{"formula": "Mg2Cu9In", "sg": "R-3m", "xc": "r2SCAN", "unscreened Drude ħω_p [eV]": 6.84, "minimum unscreened ħω_p over polarizations [eV]": 6.69, "lowest bulk plasmon energy [eV]": 10.94, "plasmonic quality factor −ε1/ε2 at 633 nm": 1.7, "fraction of incident sunlight absorbed by an opaque specimen [%]": 19, "luminous transmittance T_lum for a 10 nm thin film [%]": 38}
{"formula": "Cu4 Nb4 Si4 Ta1", "sg": "I4/m", "xc": "r2SCAN", "unscreened Drude ħω_p [eV]": 2.55, "minimum unscreened ħω_p over polarizations [eV]": 2.42, "lowest bulk plasmon energy [eV]": 19.54, "fraction of incident sunlight absorbed by an opaque specimen [%]": 45, "luminous transmittance T_lum for a 10 nm thin film [%]": 24, "spectral extent of optical hyperbolicity [eV]": 0.00}
{"formula": "Au4 Cd2 La1", "sg": "I4/mmm", "xc": "r2SCAN", "unscreened Drude ħω_p [eV]": 4.97, "minimum unscreened ħω_p over polarizations [eV]": 4.85, "lowest bulk plasmon energy [eV]": 10.44, "plasmonic quality factor −ε1/ε2 at 633 nm": 0.24, "fraction of incident sunlight absorbed by an opaque specimen [%]": 37, "luminous transmittance T_lum for a 10 nm thin film [%]": 22}
{"formula": "LaSc5Ru4", "sg": "P4/mmm", "xc": "r2SCAN", "unscreened Drude ħω_p [eV]": 4.69, "minimum unscreened ħω_p over polarizations [eV]": 2.68, "lowest bulk plasmon energy [eV]": 11.25, "fraction of incident sunlight absorbed by an opaque specimen [%]": 41, "luminous transmittance T_lum for a 10 nm thin film [%]": 30, "spectral extent of optical hyperbolicity [eV]": 0.00}